We ran DFT (PBE) on GaAl5N5P (P3m1) and found that its unit cell volume (12 atoms) is 145.9 Å³.
When In3GaTe6 (R3) is calculated with r2SCAN+D3(BJ)-ATM, the unit-cell volume (hexagonal axes) is 932.4 Å³ and the number of formula units Z is 3.
When Al2As3B (P3m1) is calculated with PET-OMat-S+D3(BJ) (machine-learned potential), the unit cell volume is 118.6 Å³ and the number of formula units Z is 1.
We ran r2SCAN+rVV10 on AuK3Se2 (R-3c) and found that its unit cell volume (hexagonal axes) is 1223 Å³ and its number of atoms in the cell is 36.
When GaHfNi2 (Fm-3m) is calculated with DFT-LDA, the cell volume (Z = 4) is 209.4 Å³ and the volume per atom is 13.09 Å³.
When HgPbSe2 (Amm2) is calculated with rev-vdW-DF2, the volume of the unit cell is 211.4 Å³ and the number of atoms in the cell is 8.
When Hf2TiS3Se3 (P3m1) is calculated with MACE-MPA-0+D3(BJ) (machine-learned potential), the volume of the conventional unit cell is 195.9 Å³ and the number of atoms in the cell is 9.
When GeO4Si (Cmmm) is calculated with PET-OMAD-S+D3(BJ) (machine-learned potential), the volume of the unit cell is 102.1 Å³ and the number of formula units Z is 2.
When B2 AgSc is calculated with r2SCAN+SOC, the volume of the unit cell is 39.89 Å³ and the number of formula units Z is 1.
We ran rVV10 on As2S2SnTe2 (R3m) and found that its unit-cell volume (hexagonal axes, Z = 3) is 552.8 Å³ and its volume per atom is 26.32 Å³.
We ran r2SCANh on α-GeTe (R3m) and found that its unit cell volume (hexagonal axes) is 168.6 Å³ and its number of formula units Z is 3.
We ran r2SCAN meta-GGA on Sn3Si3Ge2 (Cm) and found that its cell volume V is 417.0 Å³, its number of formula units Z is 2 and its volume per atom is 26.07 Å³.
When GaPaPt2 (Pnma) is calculated with r2SCAN meta-GGA, the unit cell volume (16 atoms) is 300.0 Å³ and the volume per atom is 18.75 Å³.
When La2PtZnN (P4/mmm) is calculated with MS-B86bl, the unit cell volume is 103.3 Å³ and the number of atoms in the cell is 5.
When HfPd2Zr (Pmmm) is calculated with DFT-LDA, the conventional cell volume (4 atoms) is 69.64 Å³.
We ran r2SCAN meta-GGA on SnTi5 (Cmcm) and found that its unit cell volume is 855.4 Å³ and its number of formula units Z is 8.
When Cs2N2SeZn3 (P6/mmm) is calculated with DFT-LDA, the volume of the conventional unit cell (Z = 1) is 218.7 Å³.
We ran DFT (PBE) on antifluorite K2S and found that its cell volume is 415.5 Å³ and its number of atoms in the cell is 12.
When CoNi4W (C2/m) is calculated with r2SCAN meta-GGA, the conventional cell volume is 136.0 Å³ and the number of atoms in the cell is 12.
When AgCdGaTe3 (P1) is calculated with B3LYP, the unit cell volume (6 atoms) is 205.9 Å³.
When KTaO3 (R-3) is calculated with DFT (PBEsol), the volume of the conventional unit cell (hexagonal axes, Z = 6) is 452.2 Å³.
We ran MACE-MPA-0 (machine-learned potential) on Al2GaSb3 (P3m1) and found that its unit cell volume is 179.3 Å³, its number of atoms in the cell is 6 and its volume per atom is 29.88 Å³.
We ran r2SCAN+SOC on C3P2Ti5 (R-3m) and found that its conventional cell volume (hexagonal axes) is 362.7 Å³ and its number of atoms in the cell is 30.
When SiGeS4 (I-4) is calculated with r2SCAN meta-GGA, the unit cell volume (12 atoms) is 278.2 Å³.